Computed values

With r²SCAN+U, we obtain for a chemically disordered alloy of La2NiPt0.25Ti0.75O6 (P21/c) a mean sizes of spin moments in atomic spheres (Ni) of 1.68 μB.
Calculations on tetragonal MgFeNi2C (P4/mmm) (-1.5% axial strain in the [100] direction) with r²SCAN (remark: doubtful) yield a lowest optical phonon at the zone centre (negative if imaginary) of 129.0 cm⁻¹.
With PET-MAD-S 1.6 (machine-learned potential), we obtain for monoclinic InGa2AlN2P2 (Pm) a lowest optical phonon at the zone centre (negative if imaginary) of 82.56 cm⁻¹.
With HSE, we obtain for the Ca 2p3/2 core level of CaWO4 (I41/a) a binding energy from the valence band top of 342.81 eV.
With r²SCAN, we obtain for tetragonal Ni9Ge2As (P4/mmm) an electrons per atom (filled shells, As 4s) of 1.7, a band centre from the Fermi level (filled shells, As 4s) of -12.86 eV, an electrons per atom (filled shells, As 4p) of 3.7 and a band centre from the Fermi level (filled shells, As 4p) of -6.00 eV.
Calculations on monoclinic CaEuI4 (P2/m) with r²SCAN+rVV10 yield a quadrupole coupling size (Eu) of 44.6 MHz and a highest NQR line (Eu) of 12.4 MHz.
Calculations on tetragonal FeCo9 (P4/m) with r²SCAN yield a net magnetic moment of 1.93 μB/atom.
With r²SCAN+SOC, we obtain for holes in ScSbO4 (Cmmm) a Seebeck coefficient at 300 K (doping 1e+18 per cm³) of 564 μV/K, a Seebeck coefficient at 300 K (doping 1e+19 per cm³) of 367 μV/K, a Seebeck coefficient at 300 K (doping 1e+20 per cm³) of 181 μV/K and a Seebeck coefficient at 300 K (doping 1e+21 per cm³) of 54 μV/K.